{"compound": "MnRh2S4", "space_group": "Fd-3m", "method": "r²SCAN", "rms vibrational amplitude of manganese along a single axis at T = 298 K [angstrom]": 0.086, "rms vibrational amplitude of rhodium along a single axis at T = 298 K [angstrom]": 0.066, "rms vibrational amplitude of sulfur along a single axis at T = 298 K [angstrom]": 0.076}
{"compound": "Sr3CuPtO6", "space_group": "C2/c", "method": "r²SCAN", "rms vibrational amplitude of strontium along a single axis at T = 298 K [angstrom]": 0.077, "rms vibrational amplitude of copper along a single axis at T = 298 K [angstrom]": 0.077, "rms vibrational amplitude of platinum along a single axis at T = 298 K [angstrom]": 0.056, "rms vibrational amplitude of oxygen along a single axis at T = 298 K [angstrom]": 0.085}
{"compound": "Sc3O2F5", "space_group": "Pnma", "method": "r²SCAN", "rms vibrational amplitude of scandium along a single axis at T = 298 K [angstrom]": 0.065, "rms vibrational amplitude of oxygen along a single axis at T = 298 K [angstrom]": 0.070, "rms vibrational amplitude of fluorine along a single axis at T = 298 K [angstrom]": 0.090}
{"compound": "CaPtSbO6", "space_group": "P-31c", "method": "r²SCAN", "rms vibrational amplitude of calcium along a single axis at T = 298 K [angstrom]": 0.084, "rms vibrational amplitude of platinum along a single axis at T = 298 K [angstrom]": 0.063, "rms vibrational amplitude of antimony along a single axis at T = 298 K [angstrom]": 0.069, "rms vibrational amplitude of oxygen along a single axis at T = 298 K [angstrom]": 0.087}
{"compound": "omega-Ti", "method": "r²SCAN", "rms vibrational amplitude of titanium along a single axis at T = 298 K [angstrom]": 0.077}
{"compound": "EuPtGe3", "space_group": "I4mm", "method": "r²SCAN", "rms vibrational amplitude of europium along a single axis at T = 298 K [angstrom]": 0.100, "rms vibrational amplitude of platinum along a single axis at T = 298 K [angstrom]": 0.080, "rms vibrational amplitude of germanium along a single axis at T = 298 K [angstrom]": 0.092}
{"compound": "hexagonal FeGe", "method": "r²SCAN", "rms vibrational amplitude of iron along a single axis at T = 298 K [angstrom]": 0.068, "rms vibrational amplitude of germanium along a single axis at T = 298 K [angstrom]": 0.082}
{"compound": "double perovskite LiLa2RuO6", "method": "r²SCAN", "rms vibrational amplitude of lithium along a single axis at T = 298 K [angstrom]": 0.117, "rms vibrational amplitude of lanthanum along a single axis at T = 298 K [angstrom]": 0.079, "rms vibrational amplitude of ruthenium along a single axis at T = 298 K [angstrom]": 0.062, "rms vibrational amplitude of oxygen along a single axis at T = 298 K [angstrom]": 0.088}
{"compound": "Mg2MnSnO6", "space_group": "R3", "method": "r²SCAN+U", "rms vibrational amplitude of magnesium along a single axis at T = 298 K [angstrom]": 0.068, "rms vibrational amplitude of manganese along a single axis at T = 298 K [angstrom]": 0.051, "rms vibrational amplitude of tin along a single axis at T = 298 K [angstrom]": 0.053, "rms vibrational amplitude of oxygen along a single axis at T = 298 K [angstrom]": 0.067}
{"compound": "9R-BaMnO3", "space_group": "R-3m", "method": "r²SCAN+U", "rms vibrational amplitude of barium along a single axis at T = 298 K [angstrom]": 0.080, "rms vibrational amplitude of manganese along a single axis at T = 298 K [angstrom]": 0.059, "rms vibrational amplitude of oxygen along a single axis at T = 298 K [angstrom]": 0.079}
{"compound": "MgTa2O6", "space_group": "Pbcn", "method": "r²SCAN", "rms vibrational amplitude of magnesium along a single axis at T = 298 K [angstrom]": 0.074, "rms vibrational amplitude of tantalum along a single axis at T = 298 K [angstrom]": 0.057, "rms vibrational amplitude of oxygen along a single axis at T = 298 K [angstrom]": 0.073}
{"compound": "B1 CaTe", "method": "r²SCAN+rVV10", "rms vibrational amplitude of calcium along a single axis at T = 298 K [angstrom]": 0.109, "rms vibrational amplitude of tellurium along a single axis at T = 298 K [angstrom]": 0.100}
{"compound": "ScI3", "space_group": "R-3", "method": "r²SCAN+rVV10", "rms vibrational amplitude of scandium along a single axis at T = 298 K [angstrom]": 0.132, "rms vibrational amplitude of iodine along a single axis at T = 298 K [angstrom]": 0.144}
{"compound": "Ba2Cu2NiF12", "space_group": "P-1", "method": "r²SCAN+U", "rms vibrational amplitude of barium along a single axis at T = 298 K [angstrom]": 0.101, "rms vibrational amplitude of copper along a single axis at T = 298 K [angstrom]": 0.081, "rms vibrational amplitude of nickel along a single axis at T = 298 K [angstrom]": 0.081, "rms vibrational amplitude of fluorine along a single axis at T = 298 K [angstrom]": 0.111}
{"compound": "NaTbS2", "space_group": "R-3m", "method": "r²SCAN", "rms vibrational amplitude of sodium along a single axis at T = 298 K [angstrom]": 0.131, "rms vibrational amplitude of terbium along a single axis at T = 298 K [angstrom]": 0.085, "rms vibrational amplitude of sulfur along a single axis at T = 298 K [angstrom]": 0.089}
{"compound": "B2SeS2", "space_group": "I41md", "method": "r²SCAN", "rms vibrational amplitude of boron along a single axis at T = 298 K [angstrom]": 0.076, "rms vibrational amplitude of selenium along a single axis at T = 298 K [angstrom]": 0.086, "rms vibrational amplitude of sulfur along a single axis at T = 298 K [angstrom]": 0.070}
{"compound": "CaIn", "space_group": "Pm-3m", "method": "r²SCAN", "rms vibrational amplitude of calcium along a single axis at T = 298 K [angstrom]": 0.123, "rms vibrational amplitude of indium along a single axis at T = 298 K [angstrom]": 0.141}
{"compound": "BiSb3Te6", "space_group": "R3m", "method": "r²SCAN+rVV10", "rms vibrational amplitude of bismuth along a single axis at T = 298 K [angstrom]": 0.120, "rms vibrational amplitude of antimony along a single axis at T = 298 K [angstrom]": 0.124, "rms vibrational amplitude of tellurium along a single axis at T = 298 K [angstrom]": 0.108}
{"compound": "YBiTe3", "space_group": "P21/m", "method": "r²SCAN+rVV10", "rms vibrational amplitude of yttrium along a single axis at T = 298 K [angstrom]": 0.114, "rms vibrational amplitude of bismuth along a single axis at T = 298 K [angstrom]": 0.133, "rms vibrational amplitude of tellurium along a single axis at T = 298 K [angstrom]": 0.118}
{"compound": "V3B4", "space_group": "Immm", "method": "r²SCAN", "rms vibrational amplitude of vanadium along a single axis at T = 298 K [angstrom]": 0.046, "rms vibrational amplitude of boron along a single axis at T = 298 K [angstrom]": 0.057}
{"compound": "CsZr2(AsO4)3", "space_group": "R-3c", "method": "r²SCAN", "rms vibrational amplitude of cesium along a single axis at T = 298 K [angstrom]": 0.177, "rms vibrational amplitude of zirconium along a single axis at T = 298 K [angstrom]": 0.072, "rms vibrational amplitude of arsenic along a single axis at T = 298 K [angstrom]": 0.077, "rms vibrational amplitude of oxygen along a single axis at T = 298 K [angstrom]": 0.123}
{"compound": "RaAl4S7", "space_group": "Pmn21", "method": "r²SCAN", "rms vibrational amplitude of radium along a single axis at T = 298 K [angstrom]": 0.144, "rms vibrational amplitude of aluminum along a single axis at T = 298 K [angstrom]": 0.098, "rms vibrational amplitude of sulfur along a single axis at T = 298 K [angstrom]": 0.107}
{"compound": "ZnCN2", "space_group": "I-42d", "method": "r²SCAN", "rms vibrational amplitude of zinc along a single axis at T = 298 K [angstrom]": 0.103, "rms vibrational amplitude of carbon along a single axis at T = 298 K [angstrom]": 0.100, "rms vibrational amplitude of nitrogen along a single axis at T = 298 K [angstrom]": 0.116}
{"compound": "La3In2Ga3O12", "space_group": "Ia-3d", "method": "r²SCAN", "rms vibrational amplitude of lanthanum along a single axis at T = 298 K [angstrom]": 0.068, "rms vibrational amplitude of indium along a single axis at T = 298 K [angstrom]": 0.065, "rms vibrational amplitude of gallium along a single axis at T = 298 K [angstrom]": 0.066, "rms vibrational amplitude of oxygen along a single axis at T = 298 K [angstrom]": 0.078}
{"compound": "ordered Cd0.5Zn0.5SnAs2", "space_group": "I-4", "method": "r²SCAN+rVV10", "rms vibrational amplitude of cadmium along a single axis at T = 298 K [angstrom]": 0.125, "rms vibrational amplitude of zinc along a single axis at T = 298 K [angstrom]": 0.120, "rms vibrational amplitude of tin along a single axis at T = 298 K [angstrom]": 0.101, "rms vibrational amplitude of arsenic along a single axis at T = 298 K [angstrom]": 0.102}
{"compound": "Zr5NiSb3", "space_group": "P63/mcm", "method": "r²SCAN", "rms vibrational amplitude of zirconium along a single axis at T = 298 K [angstrom]": 0.071, "rms vibrational amplitude of nickel along a single axis at T = 298 K [angstrom]": 0.089, "rms vibrational amplitude of antimony along a single axis at T = 298 K [angstrom]": 0.070}
{"compound": "BiNi2FeO6", "space_group": "R3", "method": "r²SCAN+U", "rms vibrational amplitude of bismuth along a single axis at T = 298 K [angstrom]": 0.057, "rms vibrational amplitude of nickel along a single axis at T = 298 K [angstrom]": 0.065, "rms vibrational amplitude of iron along a single axis at T = 298 K [angstrom]": 0.066, "rms vibrational amplitude of oxygen along a single axis at T = 298 K [angstrom]": 0.073}